Calculated properties

At the MACE-MPA-0 (machine-learned potential) level, rhombohedral Al$_{5}$As$_{3}$Bi$_{2}$ in No. 160 shows a unit cell volume (hexagonal axes, Z = 3) of 803.0 Å³. According to BEEF-vdW, hexagonal LuSeH in No. 187 has a unit cell volume (3 atoms) of 47.88 Å³. At the r2SCANh level, tetragonal ZrCa$_{2}$O$_{4}$ in No. 91 shows a unit cell volume of 414.1 Å³ and a number of atoms in the cell of 28. At the r2SCAN level, orthorhombic Ba$_{2}$Na$_{2}$O in No. 72 shows a unit cell volume of 888.8 Å³ and a number of formula units Z of 4.